Computed values

Q: What does r²SCAN give for hexagonal Zr6PtP2 (P-62m)?
A: The unit cell volume (Z = 1) is 174.8 Å³.

Task: estimate the MACE-MPA-0 (machine-learned potential) result for elpasolite Cs2KCrF6.
Answer: volume of the unit cell (Z = 4) 795.5 Å³

Q: What does r²SCAN give for ZnAl2Se4 (Cm)?
A: The unit-cell volume is 404.9 Å³ and the number of formula units Z is 2.

Q: What does LAK give for PbHfO3 (R3m)?
A: The conventional cell volume (hexagonal axes) is 218.1 Å³ and the number of atoms in the cell is 15.